Simulation summary

At the r2SCAN level, BaMnNiP2 (I-4m2) shows a fractional change in magnetic moment per fractional change in volume of 0.94 and a hydrostatic bulk modulus of 67.7 GPa.